Simulation summary

## ZnBeS2 (space group Pmn21)
r2SCAN results
isochoric specific heat at 298 K: 0.591 J/(g K)

## Al₁₀ZnO₁₆ (space group #160)
r2SCAN results
isochoric specific heat at 298 K: 0.731 J/(g K)